Computed values

We ran HSE06 hybrid DFT on KC$_{3}$O$_{5}$N$_{4}$H (space group P$\bar{1}$, triclinic) and found that its calculated band gap is 3.84 eV.
When the YTaO$_{4}$(001)/GaAs(110) interface is calculated with r2SCAN+rVV10 with HSE06 band edges, the valence offset (film less substrate) is -3.99 eV and the conduction offset (film less substrate) is 0.334 eV.
When Nd2TeS2 (space group P-3m1) is calculated with r2SCAN+rVV10 (remark: 4f levels left out), the gap slope with pressure is -6.3 meV/GPa, the calculated gap slope with log volume is 0.40 eV, the calculated least direct gap slope with log volume is 1.81 eV and the hydrostatic bulk modulus is 63.4 GPa.
We ran r2SCAN meta-GGA on lithium tantalum niobium selenide (Li$_{2}$TaNbSe$_{4}$) (space group P$\bar{6}$m2, hexagonal) and found that its calculated band gap is 0.73 eV.